Q: What does r²SCAN give for C1 Si6 V10 [P3̄1m, no. 162]?
A: The mean Bader basin volume (V) is 10.0 Å³, the mean Bader basin volume (Si) is 16.4 Å³ and the mean Bader basin volume (C) is 10.8 Å³.

Q: What does r2SCAN+rVV10 give for Ge1 S1 Se1 [P2₁/c, no. 14]?
A: The mean Bader basin volume (Ge) is 14.1 Å³, the mean Bader basin volume (Se) is 33.1 Å³ and the mean Bader basin volume (S) is 30.0 Å³.

Q: What does r²SCAN give for Sc4Rh2AuIn [R-3m]?
A: The mean Bader basin volume (Sc) is 11.0 Å³, the mean Bader basin volume (Rh) is 26.6 Å³, the mean Bader basin volume (Au) is 27.2 Å³ and the mean Bader basin volume (In) is 25.2 Å³.

Q: What does r²SCAN give for Ge3 La10 Sn3 [P6̄2m, no. 189]?
A: The mean Bader basin volume (La) is 28.2 Å³, the mean Bader basin volume (Sn) is 42.2 Å³ and the mean Bader basin volume (Ge) is 36.7 Å³.

Task: estimate the r2SCAN+rVV10 result for C18H24N2O4 [P-1].
Answer: mean Bader basin volume (C) 9.1 Å³, mean Bader basin volume (H) 6.1 Å³, mean Bader basin volume (O) 17.3 Å³ and mean Bader basin volume (N) 14.7 Å³

Task: estimate the r2SCAN+rVV10 result for C10H14CuIS2 [C2/m].
Answer: mean Bader basin volume (Cu) 14.3 Å³, mean Bader basin volume (C) 10.6 Å³, mean Bader basin volume (H) 6.8 Å³, mean Bader basin volume (S) 21.8 Å³ and mean Bader basin volume (I) 49.5 Å³

Task: estimate the r2SCAN+rVV10 result for C₁₄H₈O₂ [P2₁/c, no. 14].
Answer: mean Bader basin volume (C) 9.9 Å³, mean Bader basin volume (H) 6.5 Å³ and mean Bader basin volume (O) 13.9 Å³

Q: What does r2SCAN+rVV10 give for Se3 V1 [P2₁/m, no. 11]?
A: The mean Bader basin volume (V) is 9.5 Å³ and the mean Bader basin volume (Se) is 23.7 Å³.

Task: estimate the r²SCAN result for Sc4Mg [I4/mmm].
Answer: mean Bader basin volume (Sc) 21.9 Å³ and mean Bader basin volume (Mg) 28.0 Å³

Task: estimate the r²SCAN result for Bi1 Rh7 [Fm3̄m, no. 225].
Answer: mean Bader basin volume (Rh) 14.7 Å³ and mean Bader basin volume (Bi) 15.6 Å³

Q: What does r2SCAN+rVV10 give for C₁₀H₄CuN₅O₂ [P1̄, no. 2]?
A: The mean Bader basin volume (Cu) is 12.6 Å³, the mean Bader basin volume (C) is 8.8 Å³, the mean Bader basin volume (O) is 17.7 Å³, the mean Bader basin volume (N) is 18.0 Å³ and the mean Bader basin volume (H) is 4.8 Å³.

Task: estimate the r²SCAN result for Ir5 La1 P2 [Immm, no. 71].
Answer: mean Bader basin volume (La) 18.4 Å³, mean Bader basin volume (Ir) 17.1 Å³ and mean Bader basin volume (P) 11.8 Å³

Task: estimate the r²SCAN result for MnFe2 [Cmcm].
Answer: mean Bader basin volume (Mn) 12.5 Å³ and mean Bader basin volume (Fe) 13.0 Å³

Q: What does r2SCAN+rVV10 give for Cu1 Fr1 Te3 Th1 [Cmcm, no. 63]?
A: The mean Bader basin volume (Fr) is 43.6 Å³, the mean Bader basin volume (Cu) is 17.0 Å³, the mean Bader basin volume (Th) is 23.3 Å³ and the mean Bader basin volume (Te) is 45.7 Å³.

Task: estimate the r2SCAN+rVV10 result for Ag1 Fe1 Sb6 [C2/m, no. 12].
Answer: mean Bader basin volume (Fe) 13.6 Å³, mean Bader basin volume (Ag) 20.7 Å³ and mean Bader basin volume (Sb) 28.3 Å³

Q: What does r²SCAN give for B6 Ni1 Sc2 [Pbam, no. 55]?
A: The mean Bader basin volume (Sc) is 9.1 Å³, the mean Bader basin volume (Ni) is 10.2 Å³ and the mean Bader basin volume (B) is 9.0 Å³.

Task: estimate the r²SCAN result for Bi1 Fe6 La12 [Im3̄, no. 204].
Answer: mean Bader basin volume (La) 29.5 Å³, mean Bader basin volume (Fe) 24.7 Å³ and mean Bader basin volume (Bi) 50.0 Å³

Q: What does r²SCAN give for Li3TbHo2Se6 [C2/m]?
A: The mean Bader basin volume (Li) is 4.1 Å³, the mean Bader basin volume (Tb) is 16.6 Å³, the mean Bader basin volume (Ho) is 15.7 Å³ and the mean Bader basin volume (Se) is 36.0 Å³.

Task: estimate the r²SCAN result for CuInSn2 [R3m].
Answer: mean Bader basin volume (Cu) 16.4 Å³, mean Bader basin volume (In) 27.9 Å³ and mean Bader basin volume (Sn) 26.5 Å³

Task: estimate the r2SCAN+rVV10 result for Cr1 Se8 Zr3 [R3̄m, no. 166].
Answer: mean Bader basin volume (Cr) 10.8 Å³, mean Bader basin volume (Zr) 13.1 Å³ and mean Bader basin volume (Se) 31.1 Å³

Task: estimate the r2SCAN+U result for BiCoSbO6 [P42nm].
Answer: mean Bader basin volume (Bi) 12.7 Å³, mean Bader basin volume (Co) 9.0 Å³, mean Bader basin volume (Sb) 9.2 Å³ and mean Bader basin volume (O) 12.9 Å³

Task: estimate the r2SCAN+U+rVV10 result for Fe(O2)F2 [P-1].
Answer: mean Bader basin volume (Fe) 10.2 Å³, mean Bader basin volume (O) 14.5 Å³ and mean Bader basin volume (F) 14.1 Å³

Task: estimate the r²SCAN result for Ca3 Ni3 Zn1 [Cmcm, no. 63].
Answer: mean Bader basin volume (Ca) 15.0 Å³, mean Bader basin volume (Ni) 23.8 Å³ and mean Bader basin volume (Zn) 21.5 Å³

Task: estimate the r2SCAN+U result for O9 Sr3 Ta2 V1 [P3̄m1, no. 164].
Answer: mean Bader basin volume (Sr) 16.4 Å³, mean Bader basin volume (Ta) 8.9 Å³, mean Bader basin volume (V) 8.6 Å³ and mean Bader basin volume (O) 13.1 Å³